tetragonal TeSe (I4/mmm)
functional: DFT (PBEsol)
cell volume V (Z = 8): 419.9 Å³